Calculated properties

| Crystal | Symmetry | Case | Method | Remark | Result |
|---|---|---|---|---|---|
| H8CdCuO4Cl4 | P-1, No. 2 | substitutional bromine on the chlorine site (2-fold site), 1 out of 12 | LDA | doubtful: the run may have ended in a false, metastable or unconverged electronic or spin state | cell spin magnetic moment 0.980 μB |
| CaIr2Ge2 | I4/mmm | - | r²SCAN | - | ∂Pa/∂T at constant strain at 300 K 3.5 MPa/K; thermal pressure coefficient along the b axis at 300 K 3.5 MPa/K; ∂Pc/∂T at constant strain at 300 K 3.8 MPa/K |
| Cd2TeSe | I-42d, No. 122 | - | r²SCAN+rVV10 and r²SCAN | signs depend on the cell's orientation | d14 -7.3 pC/N; d36 -6.8 pC/N |
| non-crystalline Al27.2Lu12.8O60 | - | - | r²SCAN+rVV10 | a learned potential made the glass | electronic dielectric constant εel 3.20; total static dielectric constant 11.4 |